{"formula": "NpPt5Si", "sg": "P4/mmm", "xc": "r2SCAN", "total spin moment [μB/formula unit]": 0.00}
{"formula": "CsPbPS4", "sg": "P212121", "xc": "PBEsol", "total spin moment [μB/formula unit]": 0.00}
{"formula": "TaNbCrC3", "sg": "Imm2", "xc": "PBEsol", "remark": "another spin order may be lower", "total spin moment [μB/formula unit]": 1.97}
{"formula": "Cu(CO3)(OH)", "sg": "P63/m", "xc": "r2SCAN+rVV10", "total spin moment [μB/formula unit]": 0.00}
{"formula": "lanthanum sulfide bromide", "sg": "Pnma", "xc": "r2SCAN", "total spin moment [μB/formula unit]": 0.00}
{"formula": "Ca2NdNbO6", "sg": "P21/c", "xc": "r2SCAN", "remark": "4f moments left out", "total spin moment [μB/formula unit]": 0.00}
{"formula": "Cs3MnO3", "sg": "P-1", "xc": "r2SCAN", "total spin moment [μB/formula unit]": 0.00}
{"formula": "YScO2S", "sg": "P3m1", "xc": "r2SCAN", "total spin moment [μB/formula unit]": 0.00}
{"formula": "YBi15O24", "sg": "Pm", "xc": "r2SCAN", "total spin moment [μB/formula unit]": 0.00}
{"formula": "Nb2CS2", "sg": "R-3m", "xc": "r2SCAN+rVV10", "total spin moment [μB/formula unit]": 0.00}
{"formula": "neodymium niobate", "sg": "I41/a", "xc": "PBEsol", "remark": "another spin order may be lower", "total spin moment [μB/formula unit]": 3.0}
{"formula": "MgCu5Cd4", "sg": "P4/mmm", "xc": "r2SCAN", "total spin moment [μB/formula unit]": 0.00}
{"formula": "CsRbTe", "sg": "Pnma", "xc": "r2SCAN", "total spin moment [μB/formula unit]": 0.00}
{"formula": "Sc2Zr3Te6", "sg": "P-31m", "xc": "r2SCAN+rVV10", "remark": "the magnetic order is undecided", "total spin moment [μB/formula unit]": 0.00}
{"formula": "ZrAu3", "sg": "Pmmn", "xc": "r2SCAN", "total spin moment [μB/formula unit]": 0.00}
{"formula": "NbMoNi6", "sg": "P-6m2", "xc": "r2SCAN", "total spin moment [μB/formula unit]": 0.00}
{"formula": "alpha-Fe2O3", "sg": "R-3c", "xc": "PBE", "total spin moment [μB/formula unit]": 0.00}
{"formula": "Mn3Ga", "sg": "Fm-3m", "xc": "HISS", "total spin moment [μB/formula unit]": 4.11}
{"formula": "Ni3Fe", "sg": "P2/m", "xc": "PBEsol", "remark": "another spin order may be lower", "total spin moment [μB/formula unit]": 4.44}
{"formula": "CrRu2Ga2", "sg": "I4/mmm", "xc": "r2SCAN", "remark": "another spin order may be lower", "total spin moment [μB/formula unit]": 2.06}
{"formula": "calcium metavanadate", "sg": "C2/m", "xc": "r2SCAN+U", "total spin moment [μB/formula unit]": 0.00}
{"formula": "Nb2Au2Hg7Pb5S4", "sg": "P3m1", "xc": "r2SCAN", "remark": "the magnetic order is undecided", "total spin moment [μB/formula unit]": 0.67}
{"formula": "Sr2NiSi", "sg": "P63/mmc", "xc": "r2SCAN", "total spin moment [μB/formula unit]": 0.00}
{"formula": "Ag2CoMnF7", "sg": "Imma", "xc": "PBE+U", "remark": "another spin order may be lower", "total spin moment [μB/formula unit]": 7.00}
{"formula": "SrBi2F8", "sg": "R-3m", "xc": "PBE0", "total spin moment [μB/formula unit]": 0.00}
{"formula": "SrMn2O4", "sg": "C2/c", "xc": "PBE", "total spin moment [μB/formula unit]": 0.00}
{"formula": "Fe5NiGa2", "sg": "I4/mmm", "xc": "r2SCAN", "remark": "another spin order may be lower", "total spin moment [μB/formula unit]": 12.68}
{"formula": "Li5Bi6", "sg": "Immm", "xc": "r2SCAN", "total spin moment [μB/formula unit]": 0.00}
{"formula": "Rh2CoSb", "sg": "I4/mmm", "xc": "HISS", "total spin moment [μB/formula unit]": 2.63}
{"formula": "monoclinic hafnium oxide", "sg": "P21/c", "xc": "PBEsol", "total spin moment [μB/formula unit]": 0.00}
{"formula": "TiFePd6", "sg": "P4/mmm", "xc": "r2SCAN", "total spin moment [μB/formula unit]": 4.61}
{"formula": "RbLi2I2Br", "sg": "Pmn21", "xc": "r2SCAN+rVV10", "total spin moment [μB/formula unit]": 0.00}